Q: What does r2SCAN+rVV10 give for Tl<sub>2</sub>AuCl<sub>4</sub> (thallium gold chloride) (space group P4/mmm, tetragonal)?
A: The hole mass (in the ab plane) is 3.4 m_e.

Q: What does r2SCAN meta-GGA give for In<sub>2</sub>SnN (indium tin nitride) (space group P6<sub>3</sub>/mmc, hexagonal)?
A: The lattice constant a is 3.403 Å, the lattice constant c is 16.00 Å, the density is 7.499 g/cm³ and the mean distance to the nearest neighbour is 2.611 Å.

Task: estimate the HSE06 hybrid DFT result for Zn<sub>3</sub>Cr<sub>4</sub>(PO<sub>4</sub>)<sub>6</sub> (space group P-1, triclinic).
Answer: computed band gap 4.41 eV

Q: What does r2SCAN meta-GGA give for the Sr-Rh-Ag compound Sr<sub>5</sub>Rh<sub>2</sub>Ag (space group I4/mcm, tetragonal)?
A: The nearest neighbours (Rh–Rh) is 2.68 Å, the nearest neighbours (Sr–Rh) is 3.12 Å and the nearest neighbours (Sr–Ag) is 3.52 Å.

Q: What does r2SCAN meta-GGA give for CaCu5-type ThNi<sub>5</sub>?
A: The interband ε2 (3 eV) is 13 and the interband ε2 (5 eV) is 9.6.

Q: What does r2SCAN+rVV10 give for Sn3O5 (space group Pbca)?
A: The density is 6.53 g/cm³, the energy above competing phases is 11 meV/atom and the cohesive energy is 4.90 eV/atom.

Q: What does PET-MAD-S 1.6+D3(BJ) (machine-learned potential) give for CBrN (space group Pmmn)?
A: The volume is 22.3 Å³/atom.

Task: estimate the r2SCAN meta-GGA result for Ca2MgCu2 (space group Immm).
Answer: resistivity times mean free path along worst axis 14.3 ×10⁻¹⁶ Ω m²